Calculated properties

At the optB88-vdW level, cyanospinel dipotassium tetracyanozincate shows a calculated least direct gap of 6.12 eV.
At the HSE06 hybrid DFT level, Na2NdYSe4 (P2/m, no. 10) (remark: 4f levels left out) shows a calculated least direct gap of 2.56 eV.
According to HSE06 hybrid DFT, K2PbPuS4 (P2/m, no. 10) has a calculated least direct gap of 1.22 eV.
At the HSE06 hybrid DFT level, rubidium hexafluorophosphate (R-3m, no. 166) shows a calculated least direct gap of 10.05 eV and a calculated band gap with spin-orbit coupling of 9.95 eV.
According to HSE06 hybrid DFT, Cs2K3H5 (C2/m) has a calculated least direct gap of 3.90 eV and a calculated band gap with spin-orbit coupling of 3.90 eV.
According to HSE06 hybrid DFT, magnesium aluminium oxide (Imma, no. 74) has a calculated least direct gap of 6.64 eV and a calculated band gap with spin-orbit coupling of 6.64 eV.
At the HSE06 hybrid DFT level, CsCeSnS4 (P21/m, no. 11) shows a calculated least direct gap of 3.29 eV.
At the HSE06 hybrid DFT level, Bi17W3O34 (P1, no. 1) shows a calculated least direct gap of 1.73 eV and a calculated band gap with spin-orbit coupling of 1.16 eV.
At the HSE06 hybrid DFT level, Na3Mn2SbS6 (C2/m, no. 12) shows a calculated least direct gap of 1.28 eV and a calculated band gap with spin-orbit coupling of 1.19 eV.
At the HSE06 hybrid DFT level, La4Ce7O20 (P-1) shows a calculated least direct gap of 3.62 eV and a calculated band gap with spin-orbit coupling of 3.48 eV.
At the HSE06 hybrid DFT level, ordered Cs0.5Li0.5InBr4 (R32, no. 155) shows a calculated least direct gap of 3.99 eV, a calculated band gap with spin-orbit coupling of 3.79 eV and a calculated least direct gap with spin-orbit coupling of 3.85 eV.
According to r2SCAN+rVV10, TlAlS2 (C2/c, no. 15) has a calculated least direct gap of 2.25 eV and a calculated band gap with spin-orbit coupling of 1.94 eV.
At the HSE06 hybrid DFT level, CaNb3O6 (Immm, no. 71) shows a calculated least direct gap of 0.49 eV.
According to HSE06 hybrid DFT, Sb3AsS6 (Pmc21, no. 26) has a calculated least direct gap of 1.47 eV.
According to HSE06 hybrid DFT, Y2MnS4 (Cmc21, no. 36) has a calculated least direct gap of 2.24 eV.
According to HSE06 hybrid DFT, LuHCl2 (P63/mmc, no. 194) has a calculated least direct gap of 5.39 eV and a calculated band gap with spin-orbit coupling of 5.36 eV.